Computed values

Task: estimate the HSE06+D3(BJ) result for Pt₂S₆SeTeV₂ [P1] (remark: doubtful: it includes the strain energy of another functional's geometry).
Answer: energy of formation -0.73 eV/atom

Task: estimate the r²SCAN result for Prussian blue analogue C₆CrCsMnN₆.
Answer: mean electron mass 11.00 m_e

Task: estimate the r²SCAN result for Cu3Ni2 [C2/m] (on the lattice of Mo3Ni2).
Answer: lowest optical phonon at the zone centre (negative if imaginary) 33.97 cm⁻¹

Task: estimate the r²SCAN result for SNAS (Al₃NbO₁₄Si₂Sr₃) (at 600 K).
Answer: lattice thermal conductivity (a) 1.6 W/(m K), lattice thermal conductivity (b) 1.6 W/(m K) and lattice thermal conductivity (c) 2.0 W/(m K)